compound & symmetry & theory & remark & net magnetic moment [μB/atom] \\
\hline
Ti15VO24 & P1 & r2SCAN meta-GGA & the magnetic order is undecided & 0.0 \\
D023 MnPd3 & I4/mmm & GGA-PBEsol & - & 1.1 \\
Cr2As & Fm-3m & HSE06 hybrid DFT & not the ground state & 2.3 \\
NiSnF6 & R-3 & r2SCAN+rVV10 & - & 0.2 \\
ZnAlBS4 & I-4 & HSE06 hybrid DFT & - & 0.0 \\
AsTeSe4 & C2/m & vdW-DF-cx & - & 0.0 \\
LaCo3B & Imma & r2SCAN meta-GGA & - & 0.7 \\
CsGdZnTeSe2 & Cmcm & r2SCAN+rVV10 & - & 0.0 \\